Simulation summary

With r²SCAN, we obtain for CaSc4Pt5 [P4/mmm] a modulus of rigidity (G) of 45.0 GPa, an E-modulus of 120 GPa, a Poisson's coefficient ν of 0.34, a mass density of 10.8 g/cm^3, a hydrostatic bulk modulus of 124 GPa and a Ranganathan–Ostoja-Starzewski anisotropy index of 0.16.
Calculations on RbNaHfF6 [P-31c] with r²SCAN yield a Bader partial charge averaged over Rb sites of 0.94 e, a Bader partial charge averaged over Na sites of 0.91 e, a Bader partial charge averaged over Hf sites of 2.89 e and a Bader partial charge averaged over F sites of -0.79 e.
Calculations on Al3NiCu2 [P4/mmm, No. 123] with PBEsol (remark: doubtful: two programs disagree under PBEsol) yield a n at 589 nm of 2.704 and a n at 193 nm of 1.154.
With r²SCAN, we obtain for AgNiS2O8 [R-3, No. 148] an E_hull of 56 meV per atom, a crystal binding energy relative to isolated atoms of 4.17 eV/atom and a mass density of 4.36 g/cm^3.
Calculations on AgAu2Ge [Fm-3m, No. 225] with r²SCAN yield an imaginary dielectric function ε2 (interband only) at 0.5 eV of 5.5, an imaginary dielectric function ε2 (interband only) at 0.75 eV of 6.3, an imaginary dielectric function ε2 (interband only) at 1 eV of 14, an imaginary dielectric function ε2 (interband only) at 1.25 eV of 29, an imaginary dielectric function ε2 (interband only) at 1.5 eV of 41 and an imaginary dielectric function ε2 (interband only) at 2 eV of 30.
Calculations on C10H11N3O2 [P-1, No. 2] with r2SCAN+rVV10 yield a density of states effective mass for electrons of 9.3 m₀, a NC (300 K) of 7.1e+20 cm^-3, an energy separation to the next conduction band of 0.13 eV, a hole effective mass mp* of 2.6 m₀, a valence-band density-of-states effective mass of 3.3 m₀ and a Nv at 300 K of 1.5e+20 cm^-3.
With vdW-DF, we obtain for HgPb4S5 [R-3m, No. 166] a hole conductivity effective mass (directional harmonic mean) of 0.380 m₀.
With r2SCAN+rVV10, we obtain for NpTlNaCl5 [C2/c, No. 15] an E_hull of 100 meV per atom, a crystal binding energy relative to isolated atoms of 3.88 eV/atom, a mass density of 4.30 g/cm^3 and an energy of formation including the spin-orbit interaction of -1.953 eV/atom.
Calculations on Sn6Mn6Mg [P6/mmm, No. 191] with r²SCAN yield an elastic constant C11 of 114 GPa, an elastic constant C12 of 29.3 GPa, an elastic constant C13 of 32.3 GPa, an elastic constant C33 of 157 GPa and an elastic constant C44 of 39.2 GPa.
With r2SCAN+rVV10, we obtain for InCuCdMgSe4 [Cm, No. 8] a formation energy of -0.78 eV/atom.
Calculations on CaGeSi [C2/m, No. 12] with r²SCAN yield a formation energy of -0.49 eV/atom.
With r2SCAN+rVV10 shifted to the HSE06 gap, we obtain for CsCl2 [I4/mmm, No. 139] a calculated absorption onset energy minus bandgap of 0.00 eV, a direct absorption onset at α = 10 μm⁻¹ of 3.23 eV, a direct absorption coefficient at 589 nm of 0.00 per μm and an ideal solar cell efficiency for a 0.5 μm thick absorber with direct absorption only of 2.7 %.
With r²SCAN, we obtain for ZnTcF6 [P-31c] an E_hull of 6 meV per atom, a crystal binding energy relative to isolated atoms of 4.14 eV/atom and a mass density of 4.59 g/cm^3.
Measurements on BAsO4 (I-4) find a density of 3.64 g/cm³ (tetragonal, 298 K). Calculations on cristobalite-type BAsO4 [I-4] with r²SCAN yield a mass density of 3.63 g/cm^3, a signed distance to the hull of all other phases (positive above) of -50 meV per atom and a crystal binding energy relative to isolated atoms of 5.18 eV/atom.
With r2SCAN+rVV10, we obtain for GaTl2K3Br6 [C2/m, No. 12] an E_hull of 63 meV per atom, a crystal binding energy relative to isolated atoms of 2.98 eV/atom, a mass density of 4.29 g/cm^3 and an energy of formation including the spin-orbit interaction of -1.333 eV/atom.
With r²SCAN, we obtain for Rh4IrGa5 [P4/mmm] an electronic DOS at the Fermi energy of 0.31 per eV per atom.
Calculations on an YIr/4H-SiC(0001) Schottky junction with r²SCAN yield an interface energy per unit area of 1.38 J/m^2.
With r²SCAN, we obtain for SrBa2 [Immm, No. 71] a hyperbolic window width of 0.00 eV and an avg. Im ε_inter for λ from 800 to 2500 nm of 23.
With PBEsol, we obtain for GaIn2AlPSb3 [Pm, No. 6] a theoretical Vickers hardness (Hv, empirical model) of 3.536 GPa, a longitudinal wave velocity of the polycrystalline aggregate of 3.982 km/s, a polycrystalline shear wave velocity of 2.140 km/s and a Debye characteristic temperature from elastic data of 230.7 K.
With r2SCAN+rVV10, we obtain for BiAgRbCl6 [C2, No. 5] a m*h,b of 8.0 m₀, an effective hole mass 6° away from the [101] direction of 9.2 m₀ and an effective hole mass 8° away from the [10−1] direction of 19 m₀.
Calculations on Cu4Si [I4/m] (+0.75% uniaxial strain along [001]) with PET-MAD-S 1.6 (machine-learned potential) yield a lowest zone-center optical phonon frequency (negative if imaginary) of 127.8 1/cm.
Calculations on Be2TlF5 [C2/c, No. 15] with r²SCAN yield an E_hull of 3 meV per atom, a crystal binding energy relative to isolated atoms of 4.89 eV/atom, a mass density of 4.61 g/cm^3 and an energy of formation including the spin-orbit interaction of -3.105 eV/atom.
Calculations on the (100) surface of GaBiY2S6 [P2_1/m, No. 11] (top layer Bi, then half a layer of S and S, from the bulk band edges) with r2SCAN+rVV10 yield a surface electron affinity χ of 2.02 eV.
With HSE06, we obtain for Ir3Al3Ti2 [R-3m, No. 166] a second-order elastic constant C33 of 395.5 GPa, a second-order elastic constant C44 of 95.17 GPa, a Poisson's ratio from the Hill-averaged bulk and shear moduli of 0.242, a longitudinal wave velocity of the polycrystalline aggregate of 5.782 km/s, a polycrystalline shear wave velocity of 3.371 km/s and a Debye characteristic temperature from elastic data of 454.6 K.
With r²SCAN, we obtain for Al2AuPd9 [P4/mmm, No. 123] a mean atomic volume of 14.8 Å3/atom.
Calculations on Cd2TeSe [P-4m2] with r2SCAN+rVV10 shifted to the HSE06 gap yield a calculated absorption onset energy minus bandgap of 0.05 eV, a direct absorption onset at α = 10 μm⁻¹ of 2.87 eV, a direct absorption coefficient at 589 nm of 5.7 per μm and an ideal solar cell efficiency for a 0.5 μm thick absorber with direct absorption only of 31.4 %.
With r²SCAN, we obtain for the (001) surface of GaPt3 [I4/mcm, No. 140] (top layer half a layer of Pt, then PtGa) a change in distance of the outermost Pt atoms from the slab midplane on relaxation of -0.32 Å.
Calculations on C14H13NO7 [P2_1, No. 4] with r2SCAN+rVV10 yield an effective mass of electrons along the crystallographic b axis of 5.0 m₀ and an electron mass 4° off the a-axis of 27 m₀.
With G0W0 with spin-orbit coupling, we obtain for NaLiZnTe2 [P3m1] a calculated E_gap of 2.18 eV.
With r²SCAN, we obtain for the 121Sb Mössbauer resonance in V2NaSbO8 [C2/m, No. 12] a Sb isomer shift relative to InSb of 8.76 mm/s, a Sb Mössbauer quadrupole coupling constant e²qQ of 0.78 mm/s, an antimony electric field gradient (Vzz) of -1.78 ×10²¹ V/m² and a Sb quadrupolar asymmetry parameter ηQ of 0.91.
With r²SCAN, we obtain for LaScIr [Pnma] a N(EF) including spin-orbit coupling of 0.88 per eV per atom and an atomisation energy per atom including spin-orbit effects of 5.52 eV/atom.
Calculations on RhLi4H4 [I4/m, No. 87] with r²SCAN yield a lithium electric field gradient (Vzz) of -0.19 ×10²¹ V/m², a Li quadrupolar asymmetry parameter ηQ of 0.96, an absolute value of eQV_zz/h at the lithium nucleus of 0.179 MHz, a maximum lithium nuclear quadrupole resonance (NQR) frequency of 0.102 MHz, a rhodium electric field gradient (Vzz) of 1.42 ×10²¹ V/m² and a Rh quadrupolar asymmetry parameter ηQ of 0.00.